Simulation summary

We ran r2SCAN+rVV10 on triclinic C2H8Ag2ClN5O3S2 (space group P-1) and found that its hole effective mass at 18° from the normal to the bc plane is 2.0 m0 and its effective mass of holes at 17° to the b-axis is 2.7 m0.
We ran DFT (LDA) on tetragonal CaAg2Sn (space group P4/mmm) and found that its E_f is -0.29 eV atom⁻¹.
We ran DFT-r2SCAN on rhombohedral WPd3 (space group R-3m) and found that its volume is 15.1 Å³/atom.
We ran LAK on tetragonal CTe2 (carbon ditelluride) (space group P4_2/mnm) (remark: doubtful) and found that its electron effective mass m* is 0.60 m0.
When Ti3Ge (space group Pm-3m) is calculated with DFT-r2SCAN, the Re εr at 633 nm wavelength is 2.3 and the imaginary part of the dielectric function at 633 nm is 17.
We ran DFT-r2SCAN on V2CuSn (space group P4/mmm) and found that its L* (CIELAB colour) is 77, its colour parameter a* is 0.00, its CIE 1976 b* coordinate is -1 and its CIELAB chroma C* is 1.
We ran DFT-r2SCAN on the monoclinic SnRuS (001) surface (space group P2_1/c) (Sn-terminated, with S beneath) and found that its Δz of surface Sn (positive away from the slab center) is -0.35 Å.
We ran DFT-r2SCAN on Ac2Sn2O7 (space group Fd-3m) and found that its modulus of elasticity in shear is 76.7 GPa, its E is 199 GPa, its Poisson's ratio ν is 0.30, its crystal density is 8.18 g/cm³, its B is 163 GPa and its universal anisotropy index A^U is 0.09.
We ran EAM (force field) on the rhombohedral FeCo5Pd (11-20) surface (space group R3m) (3.8 Å thick) and found that its surface energy is 2.09 J m-2.
We ran DFT-r2SCAN on cubic ZrCoNi4 (space group F-43m) and found that its unscreened Drude ħω_p is 3.37 eV, its lowest plasmon energy is 9.66 eV, its −ε′/ε″ (633 nm) is 0.53, its solar absorptance at zero transmittance is 36 %, its fraction of daylight transmitted by a 10-nm-thick film is 24 % and its average imaginary part of the interband relative permittivity (800–2500 nm) is 62.
When delta-Lu6UO12 is calculated with DFT-HSE06, the E_f is -3.65 eV atom⁻¹.
When monoclinic Pb2TeBrCl (space group C2/m) is calculated with DFT (LDA), the volume is 31.0 Å³/atom.
We ran DFT-r2SCAN on cubic CuNi4InSe8 (space group F-43m) and found that its net magnetization is 0.17 T and its spin polarisation at the Fermi level is 100 %.
We ran DFT-r2SCAN on monoclinic Ba2Pt6AlGe (space group C2/m) and found that its L* (CIELAB colour) is 77, its colour parameter a* is 0.00, its CIE 1976 b* coordinate is -2 and its CIELAB chroma C* is 2.
We ran DFT-r2SCAN on a (111) slab of cubic CdSe (cadmium selenide) (space group Fm-3m) (terminated by a half-occupied layer of Se, with Cd beneath) and found that its workfunction is 5.69 eV.
When BaSO4-type sodium borohydride is calculated with DFT-r2SCAN, the average Bader volume per Na atom is 9.4 Å³, the average Bader volume per B atom is 3.8 Å³ and the average Bader volume per H atom is 10.1 Å³.